r2SCAN+rVV10 run on Ca2Si(100) deposited on LaOCl(001) finished: interfacial work of separation = 0.38 J m-2, shortest distance across the interface = 2.79 Å, interface dipole Δ = -0.33 eV
r²SCAN run on Al5CoV [P4/mmm, no. 123] finished: E_f = -0.3 eV per atom
r²SCAN run on Al11Mg17Ge [Cm, no. 8] finished: E_f = 0.0 eV per atom
HSE run on Fe2BaAs2 [I4/mmm, no. 139] finished: largest eigenvalue of the hole effective mass tensor = 8.4 m_e, hole density-of-states effective mass = 1.6 m_e, valence band effective density of states Nv at 300 K = 5e+19 cm⁻³
revTPSS run on NbCoNiAl [F-43m] (remark: doubtful: the cell isn't fully relaxed) finished: E_f = -0.4 eV per atom
the study of adsorption in HSE06+D4 (starting from r2SCAN's structures) run on VNbO5 [Pnma, no. 62], (100)-oriented surface finished: ΔE_ads(CO) at the HSE06-D4 level = -0.50 eV
MACE-MPA-0 (machine-learned potential) run on Al4Pt2Mo [R-3m, no. 166], cell parameters taken from CrPt2Al4 finished: G_VRH = 85.93 GPa, Young's modulus (Voigt–Reuss–Hill average) = 223.6 GPa, C11 = 307.9 GPa, C12 = 139.8 GPa, C13 = 124.1 GPa, C33 = 297.5 GPa
r²SCAN run on La5Sn3P [P63/mcm], 119Sn Mössbauer spectrum finished: isomeric shift of Sn referred to CaSnO3 or SnO2 = 1.92 mm/s, Sn quadrupole splitting = -0.91 mm/s, Vzz at the Sn nucleus = 10.9 ×10²¹ V/m², (Vxx − Vyy)/Vzz at the Sn site = 0.07
HSE run on Ga2S3 [R-3m, no. 166], (01-15)-oriented surface, outermost layer S, subsurface Ga2S, from the bulk band edges finished: surface EA = 5.2 eV
r²SCAN run on Zn2Pd5Ca3 [P4/mbm, no. 127] finished: calcium 3d density of states at the Fermi energy per eV per calcium atom = 0.38, palladium 4d density of states at the Fermi energy per eV per palladium atom = 0.15, zinc 3d density of states at the Fermi energy per eV per zinc atom = 0.008
r²SCAN run on Au2IrCoLa8 [P2/m, no. 10] finished: DOS(EF) (with SOC) = 1.07 per eV per atom
r²SCAN run on Zr5Si0.75Pt2.25 [P6_3/mcm, no. 193], randomly substituted solid solution finished: V/N = 20 A^3/atom